Compound & Symmetry & Case & Functional & Remark & Result \\
\hline
SrGa$_2$Ge$_2$O$_8$ & P2$_1$/c & Sb replacing Ge ($\mathrm{Sb_{Ge}}$), site 4e at 0.44 0.7 0.06 & r2SCAN with HSE06 band edges & - & unpaired electron count at charge +1 0.00; unpaired electron count at charge 0 1; unpaired electron count at charge -1 0.00 \\
SrP$_2$ & P2$_1$/c & Se replacing P ($\mathrm{Se_{P}}$), site 4e at 0.29 0.63 0.93 & r2SCAN with HSE06 band edges & - & unpaired electron count at charge +1 0.00; unpaired electron count at charge 0 1; unpaired electron count at charge -1 0.00 \\
Zn3Mo2O9 & P21/m & O vacancy, site 2e at 0.34 0.25 0.74 & r2SCAN with HSE06 band edges & further charges may be stable & unpaired electron count at charge +2 0.00; unpaired electron count at charge 0 0.00; unpaired electron count at charge -1 1 \\
K$_2$LiInAs$_2$ & Cmce & Sn replacing In ($\mathrm{Sn_{In}}$) & r2SCAN+rVV10 with HSE06 band edges & - & unpaired electron count at charge +1 0.00; unpaired electron count at charge 0 1 \\
SrCa$_3$O$_4$ & Pm$\bar{3}$m & Ca self-interstitial ($\mathrm{Ca_{i}}$) & r2SCAN with HSE06 band edges & further charges may be stable & unpaired electron count at charge +2 0.00; unpaired electron count at charge +1 1 \\
CaBi$_2$O$_4$ & C2/c & Bi vacancy ($\mathrm{V_{Bi}}$), site 8f at 0.08 0.26 0.99 & r2SCAN with HSE06 band edges & further charges may be stable & unpaired electron count at charge +2 1; unpaired electron count at charge +1 2; unpaired electron count at charge 0 1; unpaired electron count at charge -1 0.00; unpaired electron count at charge -2 1; unpaired electron count at charge -3 0.00 \\
CdBeS$_2$ & I$\bar{4}$2d & S self-interstitial ($\mathrm{S_{i}}$) & r2SCAN with HSE06 band edges & - & unpaired electron count at charge +2 0.00; unpaired electron count at charge +1 1; unpaired electron count at charge 0 0.00; unpaired electron count at charge -2 0.00 \\
MgCdSe$_2$ & P$\bar{4}$m2 & Li replacing Cd ($\mathrm{Li_{Cd}}$) & r2SCAN+rVV10 with HSE06 band edges & further charges may be stable & unpaired electron count at charge 0 1; unpaired electron count at charge -1 0.00 \\
Ga4TiO8 & C2/m & interstitial Ti & r2SCAN with HSE06 band edges & further charges may be stable & unpaired electron count at charge +4 0.00; unpaired electron count at charge +3 1; unpaired electron count at charge +2 2 \\
alpha-magnesium pyrovanadate & P2$_1$/c & O self-interstitial ($\mathrm{O_{i}}$) & r2SCAN with HSE06 band edges & - & unpaired electron count at charge +2 2; unpaired electron count at charge 0 0.00; unpaired electron count at charge -2 0.00 \\
double perovskite strontium yttrium tantalate & - & F replacing O ($\mathrm{F_{O}}$), site 4e at 0.18 0.02 0.27 & r2SCAN with HSE06 band edges & further charges may be stable & unpaired electron count at charge +1 0.00; unpaired electron count at charge 0 1 \\
chalcopyrite magnesium germanium arsenide & - & O replacing As ($\mathrm{O_{As}}$) & r2SCAN with HSE06 band edges & - & unpaired electron count at charge +1 0.00; unpaired electron count at charge 0 1; unpaired electron count at charge -1 0.00 \\